Compound  Symmetry  Theory  Shear modulus [GPa]  Young's modulus [GPa]  Poisson ratio  Density [g/cm³]  Hydrostatic bulk modulus [GPa]  Universal anisotropy index
YBi3Cr4O12  Pm  r2SCAN+U  91.9  238  0.30  8.06  194  0.14